DFT results

crystal, space group, case, functional, remark, result
RhTe6I3, R-3c, O-for-I substitution, r2SCAN+rVV10 with HSE06 band edges, further charges may be stable, unpaired-electron count n_unp at a net charge of 0 1; unpaired-electron count n_unp at a net charge of -1 0.00
Cu2RhF6, Pnnm, temp. 300 K, DFT (r2SCAN), -, κ_lat (a axis) 1.5 W m⁻¹ K⁻¹; LTC along the b-axis 2.4 W m⁻¹ K⁻¹; LTC along the c-axis 3.0 W m⁻¹ K⁻¹
Y6AgSe4, Cmcm, -, r2SCAN+rVV10, -, mean atoms-in-molecules (AIM) basin volume for Ag 41.4 Å³; mean atoms-in-molecules (AIM) basin volume for Y 18.5 Å³; mean atoms-in-molecules (AIM) basin volume for Se 31.0 Å³
"Te-As-Si glass (32 at.% As and 25 at.% Si, balance Te)", -, -, r2SCAN+rVV10, a learned potential made the glass, specific mass 4.54 g/cm3
Zr8N7, C2/m, -, DFT (r2SCAN), -, g(E_F) 0.30 per eV per atom
In3TiRh4, P4/mmm, -, vdW-DF, -, mean density of states in a window of roughly ±0.2 eV centred on E_F 0.493 states/eV per atom
Pnma K2SO4(100)/P42/mnm SnO2(101) stack, -, -, r2SCAN+rVV10 with HSE06 band edges, -, valence band offset of K2SO4 with respect to SnO2 1.43 eV; conduction band offset of K2SO4 with respect to SnO2 6.16 eV
ErWC2, Pnma, n-type carriers, r2SCAN with spin–orbit coupling, "The undoped crystal's own electrons and holes change the coefficient by 10 μV/K or more up to 10²¹ per cm³ at 300 K, up to 10²¹ at 600 K and up to 10²¹ at 900 K, and the second set's often at heavier doping and lower temperature too. Those values hang on the overlap, and on giving electrons and holes the same relaxation time. r2SCAN can close a real gap", Seebeck coefficient S at T = 300 K and doping concentration 1e+18 cm⁻³ -2 uV/K; Seebeck coefficient S at T = 300 K and doping concentration 1e+19 cm⁻³ -2 uV/K; Seebeck coefficient S at T = 300 K and doping concentration 1e+20 cm⁻³ -2 uV/K; Seebeck coefficient S at T = 300 K and doping concentration 1e+21 cm⁻³ 0 uV/K